Simulation summary

Formula	Space group	Functional	Remark	Result
In	Cmcm	PET-OMAD-S (machine-learned potential)	doubtful: it relaxed to a cell whose proportions differ from the given one's by over 8%	volume of the conventional unit cell (4 atoms) 102.8 Å³; volume per atom 25.69 Å³
triclinic Zr₃HfO₈	P-1	r2SCAN+rVV10	-	volume of the unit cell 278.6 Å³; number of atoms in the cell 24
Ni2SiO4	Fd-3m	SevenNet-0 (machine-learned potential)	-	unit-cell volume (56 atoms) 536.6 Å³
tetragonal Bi₂SnCd	I-42d	r2SCAN+rVV10	-	volume of the conventional unit cell 600.3 Å³; number of atoms in the cell 16
tetragonal FeV	P4/nmm	DFT-r2SCAN	-	volume of the conventional unit cell (Z = 2) 50.12 Å³
tetragonal SnPb₂SiP₄	I-4	DFT-PBEsol	-	cell volume V (16 atoms) 381.3 Å³; volume per atom 23.83 Å³
cubic Li₂O	Pn-3m	optB88-vdW	-	cell volume 74.68 Å³; number of atoms in the cell 6
tetragonal Zn₄In₂Ca	I4/mmm	PET-MAD-S 1.6 (machine-learned potential)	-	volume of the conventional unit cell 282.3 Å³; number of atoms in the cell 14; volume per atom 20.16 Å³
monoclinic Ca₆AsP₂I₃	C2/m	r2SCAN+rVV10	-	unit cell volume 710.9 Å³; number of atoms in the cell 24; volume per atom 29.62 Å³
CuSbS2	Pnma	DFT-r2SCAN	-	unit cell volume 335.8 Å³; number of formula units Z 4; volume per atom 20.99 Å³
trigonal Zn₂CdO₃	P3m1	DFT-PBE	-	cell volume (Z = 1) 82.94 Å³
orthorhombic Ta₂S	Pbcm	DFT-r2SCAN	-	unit cell volume (Z = 12) 632.9 Å³
orthorhombic Ta₂Ni₂Mg₂O₉	Pbcn	r2SCAN+U	-	cell volume 641.4 Å³; number of formula units Z 4
tetragonal SiTa	I-4m2	PET-OMat-S (machine-learned potential)	-	unit-cell volume (4 atoms) 67.30 Å³
orthorhombic ZnMg₂O₃	Cmc2₁	DFT-r2SCAN	-	volume of the unit cell (24 atoms) 283.0 Å³
rhombohedral Cr₇W	R-3m	DFT-r2SCAN	-	unit cell volume (hexagonal axes) 637.4 Å³; number of atoms in the cell 48; volume per atom 13.28 Å³